We ran r²SCAN on Ge3 Ir6 Si1 Y1 in #187 and found that its energy above the convex hull is 0.0 meV per atom, its E$_{coh}$ is 6.41 eV per atom, its DOS at E$_F$ is 0.32 per eV per atom, its unenhanced Sommerfeld coefficient γ is 8.4 mJ/(mol K²), its density is 14.62 g/cm^3 and its formation energy with SOC is -0.635 eV per atom.

We ran r²SCAN on P5 Sc4 Zr1 in #71 and found that its energy above the convex hull is 2 meV per atom, its E$_{coh}$ is 5.55 eV per atom, its DOS at E$_F$ is 0.19 per eV per atom, its unenhanced Sommerfeld coefficient γ is 4.4 mJ/(mol K²) and its density is 3.79 g/cm^3.

When Ca2 Ge4 Pd1 Rh3 in #115 is calculated with r²SCAN, the energy above the convex hull is 85 meV per atom, the E$_{coh}$ is 4.76 eV per atom, the DOS at E$_F$ is 0.62 per eV per atom, the unenhanced Sommerfeld coefficient γ is 14.7 mJ/(mol K²) and the density is 7.25 g/cm^3.

We ran r²SCAN on ordered W$_{0.25}$Mo$_{0.75}$Cr in #47 and found that its energy above the convex hull is 173 meV per atom, its E$_{coh}$ is 4.68 eV per atom, its DOS at E$_F$ is 0.46 per eV per atom, its unenhanced Sommerfeld coefficient γ is 2.20 mJ/(mol K²) and its density is 10.34 g/cm^3.